When RbNiTc2O8 (rubidium nickel technetium oxide) (C2/m) is calculated with r2SCAN+U, the theoretical bandgap is 0.00 eV.
When the (10-11) surface of HfTi2C2 (R-3m) (ending in Ti over C and Hf) is calculated with r²SCAN, the scalar surface stress ½ Tr f (positive if tensile) is 1.7 N/m.